Computed values

orthorhombic Sr2Pd3Bi4 [#69]; r²SCAN+rVV10; quadrupole coupling size (Bi) 251 MHz; highest NQR line (Bi) 40.2 MHz
SrCrO4 [Cmcm]; r²SCAN; quadrupole coupling size (Cr) 2.56 MHz; highest NQR line (Cr) 1.32 MHz
Ba2MgZn [P4/mmm]; r²SCAN; quadrupole coupling size (Mg) 1.14 MHz; highest NQR line (Mg) 0.341 MHz; field gradient Vzz (Zn) 0.78 ×10²¹ V/m²; field gradient's asymmetry (Zn) 0.00; quadrupole coupling size (Zn) 2.30 MHz; highest NQR line (Zn) 0.691 MHz
UMnAsN [P4/nmm]; r²SCAN; quadrupole coupling size (As) 8.70 MHz; highest NQR line (As) 4.35 MHz; field gradient Vzz (N) -0.13 ×10²¹ V/m²; field gradient's asymmetry (N) 0.90; quadrupole coupling size (N) 0.066 MHz; highest NQR line (N) 0.064 MHz
C19H11Br2NO [P-1]; r²SCAN+rVV10; quadrupole coupling size (N) 3.71 MHz; highest NQR line (N) 2.85 MHz
orthorhombic LaCuSnS3 [#62]; r²SCAN; quadrupole coupling size (Cu) 10.8 MHz; highest NQR line (Cu) 5.38 MHz; field gradient Vzz (Sn) -6.82 ×10²¹ V/m²; field gradient's asymmetry (Sn) 0.98
monoclinic Ba2Pd6AuSb [#12]; r²SCAN; quadrupole coupling size (Sb) 198 MHz; highest NQR line (Sb) 56.5 MHz
orthorhombic Bi2CoO3(SO4) [#57]; r²SCAN+U+rVV10; quadrupole coupling size (S) 0.623 MHz; highest NQR line (S) 0.338 MHz